Calculated properties

crystal  symmetry  functional  result
AlLa5Ge2  #140  r2SCAN  mean net atomic charge of La from Bader analysis 1.03 e; mean net atomic charge of Al from Bader analysis -1.88 e; mean net atomic charge of Ge from Bader analysis -1.64 e
In5Ag4Sr2  #69  r2SCAN  mean net atomic charge of Sr from Bader analysis 1.41 e; mean net atomic charge of Ag from Bader analysis -0.56 e; mean net atomic charge of In from Bader analysis -0.12 e
NbZnBa2O6  #225  r2SCAN  mean net atomic charge of Ba from Bader analysis 1.60 e; mean net atomic charge of Zn from Bader analysis 1.44 e; mean net atomic charge of Nb from Bader analysis 2.78 e; mean net atomic charge of O from Bader analysis -1.24 e
InScFr2F6  #225  r2SCAN  mean net atomic charge of Fr from Bader analysis 0.92 e; mean net atomic charge of Sc from Bader analysis 2.22 e; mean net atomic charge of In from Bader analysis 0.95 e; mean net atomic charge of F from Bader analysis -0.84 e
Zr3IrAl3Si2  P-62m  r2SCAN  mean net atomic charge of Zr from Bader analysis 1.42 e; mean net atomic charge of Ir from Bader analysis -4.25 e; mean net atomic charge of Al from Bader analysis 1.66 e; mean net atomic charge of Si from Bader analysis -2.50 e
AgRh2B  #166  r2SCAN  mean net atomic charge of Rh from Bader analysis -0.15 e; mean net atomic charge of Ag from Bader analysis 0.04 e; mean net atomic charge of B from Bader analysis 0.26 e
In2Cu9Zr  #166  r2SCAN  mean net atomic charge of Zr from Bader analysis 1.66 e; mean net atomic charge of Cu from Bader analysis -0.26 e; mean net atomic charge of In from Bader analysis 0.32 e
In3Mg4  #176  r2SCAN  mean net atomic charge of Mg from Bader analysis 1.20 e; mean net atomic charge of In from Bader analysis -1.60 e
UK3Cl6  #14  r2SCAN+U  mean net atomic charge of K from Bader analysis 0.87 e; mean net atomic charge of U from Bader analysis 2.13 e; mean net atomic charge of Cl from Bader analysis -0.79 e
Ti5Rh2In4  Pbam  r2SCAN  mean net atomic charge of Ti from Bader analysis 1.17 e; mean net atomic charge of Rh from Bader analysis -1.68 e; mean net atomic charge of In from Bader analysis -0.62 e
AmNaRb2Cl6  #12  r2SCAN+rVV10  mean net atomic charge of Rb from Bader analysis 0.88 e; mean net atomic charge of Na from Bader analysis 0.88 e; mean net atomic charge of Am from Bader analysis 2.01 e; mean net atomic charge of Cl from Bader analysis -0.78 e
Ca2GaSn  Amm2  r2SCAN  mean net atomic charge of Ca from Bader analysis 1.37 e; mean net atomic charge of Ga from Bader analysis -1.19 e; mean net atomic charge of Sn from Bader analysis -1.54 e
GaGeV8S16  P-4m2  r2SCAN  mean net atomic charge of Ga from Bader analysis 1.31 e; mean net atomic charge of Ge from Bader analysis 1.37 e; mean net atomic charge of V from Bader analysis 1.49 e; mean net atomic charge of S from Bader analysis -0.91 e
CeFr3F7  #8  r2SCAN+U  mean net atomic charge of Fr from Bader analysis 0.94 e; mean net atomic charge of Ce from Bader analysis 2.66 e; mean net atomic charge of F from Bader analysis -0.78 e
InCsSiO4  #44  r2SCAN  mean net atomic charge of Cs from Bader analysis 0.89 e; mean net atomic charge of In from Bader analysis 1.91 e; mean net atomic charge of Si from Bader analysis 3.32 e; mean net atomic charge of O from Bader analysis -1.53 e
Cd2Eu  #74  r2SCAN  mean net atomic charge of Eu from Bader analysis 1.24 e; mean net atomic charge of Cd from Bader analysis -0.62 e